formula, symmetry, system, method, "Seebeck coefficient (1e+18 cm⁻³ doping, 300 K) [μV K⁻¹]", "Seebeck coefficient (1e+19 cm⁻³ doping, 300 K) [μV K⁻¹]", "Seebeck coefficient (1e+20 cm⁻³ doping, 300 K) [μV K⁻¹]", "Seebeck coefficient (1e+21 cm⁻³ doping, 300 K) [μV K⁻¹]"
orthorhombic LiCaN, Pnma, p-type transport, r2SCAN+SOC, 680, 482, 290, 145